DFT results

r2SCAN+rVV10 run on amorphous Ge8Si12Te80 (remark: a learned potential made the glass; its conductivities tend to be high) finished: κ_min (Cahill-Pohl, 300 K) = 0.23 W m⁻¹ K⁻¹, Cahill-Pohl minimum thermal conductivity at high temperature = 0.23 W m⁻¹ K⁻¹, longitudinal sound velocity = 2.12 km s⁻¹, shear sound velocity = 1.17 km s⁻¹
r2SCAN+rVV10 run on amorphous Si0.78Y0.22O0.374N1.011 (remark: a learned potential made the glass) finished: κ_min (Cahill-Pohl, 300 K) = 1.4 W m⁻¹ K⁻¹, Cahill-Pohl minimum thermal conductivity at high temperature = 1.8 W m⁻¹ K⁻¹, longitudinal sound velocity = 7.87 km s⁻¹, shear sound velocity = 4.48 km s⁻¹
r2SCAN+rVV10 run on amorphous Ge46Se54 (remark: a learned potential made the glass; its conductivities tend to be high) finished: κ_min (Cahill-Pohl, 300 K) = 0.34 W m⁻¹ K⁻¹, Cahill-Pohl minimum thermal conductivity at high temperature = 0.35 W m⁻¹ K⁻¹, longitudinal sound velocity = 2.66 km s⁻¹, shear sound velocity = 1.50 km s⁻¹
r2SCAN+rVV10 run on amorphous Ge49Sb18Se33 (remark: a learned potential made the glass; its conductivities tend to be high) finished: κ_min (Cahill-Pohl, 300 K) = 0.39 W m⁻¹ K⁻¹, Cahill-Pohl minimum thermal conductivity at high temperature = 0.40 W m⁻¹ K⁻¹, longitudinal sound velocity = 3.07 km s⁻¹, shear sound velocity = 1.72 km s⁻¹